Task: estimate the DFT-r2SCAN result for the Ag-Au-Al compound AgAuAl (space group P-6m2).
Answer: ħω_p (intraband, unscreened) 6.95 eV, minimum Drude plasma frequency over polarization directions 5.80 eV, lowest volume plasmon energy E$_p$ 12.06 eV, localised surface plasmon Q factor (−ε$_1$/ε$_2$) for 633 nm light 0.38, solar absorptivity of the opaque material 28 % and luminous transmittance of a 10 nm thick film 17 %

Task: estimate the DFT-r2SCAN result for zirconium gold aluminum nitride (Zr$_4$AuAlN$_2$) (space group P-6m2).
Answer: ħω_p (intraband, unscreened) 3.47 eV, minimum Drude plasma frequency over polarization directions 2.14 eV, lowest volume plasmon energy E$_p$ 15.04 eV, solar absorptivity of the opaque material 44 %, luminous transmittance of a 10 nm thick film 25 % and bandwidth of hyperbolic dispersion 0.00 eV

Task: estimate the DFT-r2SCAN result for thorium chromium silicide (ThCr$_2$Si$_2$) (space group I4/mmm).
Answer: ħω_p (intraband, unscreened) 2.30 eV, minimum Drude plasma frequency over polarization directions 2.13 eV, lowest volume plasmon energy E$_p$ 16.48 eV, solar absorptivity of the opaque material 51 %, luminous transmittance of a 10 nm thick film 20 % and bandwidth of hyperbolic dispersion 0.00 eV

Task: estimate the DFT-r2SCAN result for the Y-Sc-Zr compound YSc$_6$Zr (space group P-6m2).
Answer: ħω_p (intraband, unscreened) 2.43 eV, minimum Drude plasma frequency over polarization directions 1.73 eV, lowest volume plasmon energy E$_p$ 7.81 eV, localised surface plasmon Q factor (−ε$_1$/ε$_2$) for 633 nm light 0.01, solar absorptivity of the opaque material 44 % and luminous transmittance of a 10 nm thick film 23 %

Q: What does DFT-r2SCAN give for cobalt gallium sulfide (Co$_4$GaS$_8$) (space group F-43m)?
A: The ħω_p (intraband, unscreened) is 1.10 eV, the lowest volume plasmon energy E$_p$ is 21.42 eV, the solar absorptivity of the opaque material is 62 %, the luminous transmittance of a 10 nm thick film is 32 % and the mean imaginary part of the interband dielectric function from 800 to 2500 nm is 6.7.

Q: What does DFT-r2SCAN give for Y3Au4Ge2 (space group C2/m)?
A: The ħω_p (intraband, unscreened) is 3.05 eV, the minimum Drude plasma frequency over polarization directions is 2.56 eV, the lowest volume plasmon energy E$_p$ is 13.37 eV, the localised surface plasmon Q factor (−ε$_1$/ε$_2$) for 633 nm light is 0.19, the solar absorptivity of the opaque material is 43 % and the luminous transmittance of a 10 nm thick film is 30 %.

Q: What does DFT-r2SCAN give for the Ca-Sc-Ga compound CaSc$_3$Ga$_4$ (space group P4/mmm)?
A: The ħω_p (intraband, unscreened) is 4.20 eV, the minimum Drude plasma frequency over polarization directions is 4.13 eV, the lowest volume plasmon energy E$_p$ is 13.84 eV, the solar absorptivity of the opaque material is 43 %, the luminous transmittance of a 10 nm thick film is 18 % and the bandwidth of hyperbolic dispersion is 0.00 eV.

Q: What does DFT-r2SCAN give for the Ti-Ir-Pd compound TiIrPd (space group Cmcm)?
A: The ħω_p (intraband, unscreened) is 4.22 eV, the minimum Drude plasma frequency over polarization directions is 4.11 eV, the lowest volume plasmon energy E$_p$ is 23.30 eV, the solar absorptivity of the opaque material is 40 %, the luminous transmittance of a 10 nm thick film is 11 % and the bandwidth of hyperbolic dispersion is 0.00 eV.

Task: estimate the DFT-r2SCAN result for the Y-Pd-Pt-Au compound YPdPtAu (space group Pmmm).
Answer: ħω_p (intraband, unscreened) 3.17 eV, minimum Drude plasma frequency over polarization directions 2.97 eV, lowest volume plasmon energy E$_p$ 12.55 eV, solar absorptivity of the opaque material 43 %, luminous transmittance of a 10 nm thick film 15 % and bandwidth of hyperbolic dispersion 0.00 eV

Q: What does DFT-r2SCAN give for the Pd-Cu-Au compound Pd$_4$Cu$_2$Au$_3$ (space group C2/m)?
A: The ħω_p (intraband, unscreened) is 5.70 eV, the minimum Drude plasma frequency over polarization directions is 4.97 eV, the localised surface plasmon Q factor (−ε$_1$/ε$_2$) for 633 nm light is 0.56, the solar absorptivity of the opaque material is 33 %, the luminous transmittance of a 10 nm thick film is 28 % and the bandwidth of hyperbolic dispersion is 0.00 eV.

Q: What does DFT-r2SCAN give for Sr$_5$Ge$_5$Si$_2$ (space group C2/m)?
A: The ħω_p (intraband, unscreened) is 2.93 eV, the minimum Drude plasma frequency over polarization directions is 1.58 eV, the lowest volume plasmon energy E$_p$ is 12.87 eV, the solar absorptivity of the opaque material is 54 % and the bandwidth of hyperbolic dispersion is 0.11 eV.

Q: What does DFT-r2SCAN give for PdPt2Ag (space group R-3m)?
A: The ħω_p (intraband, unscreened) is 6.42 eV, the minimum Drude plasma frequency over polarization directions is 4.03 eV, the localised surface plasmon Q factor (−ε$_1$/ε$_2$) for 633 nm light is 0.76, the solar absorptivity of the opaque material is 26 %, the luminous transmittance of a 10 nm thick film is 24 % and the bandwidth of hyperbolic dispersion is 0.00 eV.

Task: estimate the DFT-r2SCAN result for ordered LaRh$_2$Sn$_{0.5}$Ge$_{1.5}$ (space group P-4m2).
Answer: ħω_p (intraband, unscreened) 3.99 eV, minimum Drude plasma frequency over polarization directions 2.59 eV, lowest volume plasmon energy E$_p$ 14.61 eV, localised surface plasmon Q factor (−ε$_1$/ε$_2$) for 633 nm light 0.06, solar absorptivity of the opaque material 43 % and luminous transmittance of a 10 nm thick film 33 %

Task: estimate the DFT-r2SCAN result for niobium molybdenum boride (NbMo$_3$B$_4$) (space group Amm2).
Answer: ħω_p (intraband, unscreened) 5.26 eV, localised surface plasmon Q factor (−ε$_1$/ε$_2$) for 633 nm light 0.11, solar absorptivity of the opaque material 37 %, luminous transmittance of a 10 nm thick film 24 %, bandwidth of hyperbolic dispersion 0.00 eV and mean imaginary part of the interband dielectric function from 800 to 2500 nm 48

Q: What does DFT-r2SCAN give for neodymium platinum silicide (NdPtSi) (space group I4$_1$md)?
A: The ħω_p (intraband, unscreened) is 3.60 eV, the minimum Drude plasma frequency over polarization directions is 3.43 eV, the lowest volume plasmon energy E$_p$ is 14.52 eV, the localised surface plasmon Q factor (−ε$_1$/ε$_2$) for 633 nm light is 0.31, the solar absorptivity of the opaque material is 45 % and the luminous transmittance of a 10 nm thick film is 43 %.

Q: What does DFT-r2SCAN give for the Y-Cu-Al compound YCuAl$_2$ (space group R-3m)?
A: The ħω_p (intraband, unscreened) is 3.68 eV, the minimum Drude plasma frequency over polarization directions is 2.81 eV, the lowest volume plasmon energy E$_p$ is 14.62 eV, the solar absorptivity of the opaque material is 41 %, the luminous transmittance of a 10 nm thick film is 21 % and the bandwidth of hyperbolic dispersion is 0.00 eV.

Task: estimate the DFT-r2SCAN result for the Mg-Ir-Ag compound Mg$_2$IrAg$_2$ (space group I4/mmm).
Answer: ħω_p (intraband, unscreened) 6.19 eV, minimum Drude plasma frequency over polarization directions 6.01 eV, localised surface plasmon Q factor (−ε$_1$/ε$_2$) for 633 nm light 1.0, solar absorptivity of the opaque material 31 %, luminous transmittance of a 10 nm thick film 35 % and bandwidth of hyperbolic dispersion 0.00 eV

Q: What does DFT-r2SCAN give for Au2PdAl (space group Fmmm)?
A: The ħω_p (intraband, unscreened) is 5.62 eV, the minimum Drude plasma frequency over polarization directions is 4.99 eV, the localised surface plasmon Q factor (−ε$_1$/ε$_2$) for 633 nm light is 0.60, the solar absorptivity of the opaque material is 34 %, the luminous transmittance of a 10 nm thick film is 29 % and the bandwidth of hyperbolic dispersion is 0.00 eV.

Task: estimate the DFT-r2SCAN result for the Mg-Rh compound Mg$_6$Rh (space group Cmcm).
Answer: ħω_p (intraband, unscreened) 5.05 eV, minimum Drude plasma frequency over polarization directions 4.17 eV, lowest volume plasmon energy E$_p$ 11.45 eV, localised surface plasmon Q factor (−ε$_1$/ε$_2$) for 633 nm light 0.77, solar absorptivity of the opaque material 25 % and luminous transmittance of a 10 nm thick film 25 %

Task: estimate the DFT-r2SCAN result for the Y-Pt-Ag compound Y$_6$PtAg$_5$ (space group Cmmm).
Answer: ħω_p (intraband, unscreened) 4.32 eV, minimum Drude plasma frequency over polarization directions 4.17 eV, lowest volume plasmon energy E$_p$ 11.56 eV, localised surface plasmon Q factor (−ε$_1$/ε$_2$) for 633 nm light 0.63, solar absorptivity of the opaque material 38 % and luminous transmittance of a 10 nm thick film 53 %

Task: estimate the DFT-r2SCAN result for the Au-Sn-Bi compound Au$_2$SnBi (space group R-3m).
Answer: ħω_p (intraband, unscreened) 8.55 eV, minimum Drude plasma frequency over polarization directions 8.07 eV, lowest volume plasmon energy E$_p$ 9.78 eV, localised surface plasmon Q factor (−ε$_1$/ε$_2$) for 633 nm light 1.2, solar absorptivity of the opaque material 15 % and luminous transmittance of a 10 nm thick film 15 %

Task: estimate the DFT-r2SCAN result for YMg6Zn6 (space group Immm).
Answer: ħω_p (intraband, unscreened) 5.00 eV, minimum Drude plasma frequency over polarization directions 4.08 eV, lowest volume plasmon energy E$_p$ 11.99 eV, localised surface plasmon Q factor (−ε$_1$/ε$_2$) for 633 nm light 0.77, solar absorptivity of the opaque material 26 % and luminous transmittance of a 10 nm thick film 13 %

Q: What does DFT-r2SCAN give for Hf6AuSn (space group Pm-3)?
A: The ħω_p (intraband, unscreened) is 2.39 eV, the lowest volume plasmon energy E$_p$ is 16.07 eV, the localised surface plasmon Q factor (−ε$_1$/ε$_2$) for 633 nm light is 0.55, the solar absorptivity of the opaque material is 35 %, the luminous transmittance of a 10 nm thick film is 21 % and the mean imaginary part of the interband dielectric function from 800 to 2500 nm is 56.

Task: estimate the DFT-r2SCAN result for palladium titanium sulfide (PdTi$_2$S$_4$) (space group C2/m).
Answer: ħω_p (intraband, unscreened) 2.01 eV, minimum Drude plasma frequency over polarization directions 1.63 eV, lowest volume plasmon energy E$_p$ 20.58 eV, solar absorptivity of the opaque material 54 %, luminous transmittance of a 10 nm thick film 40 % and bandwidth of hyperbolic dispersion 0.00 eV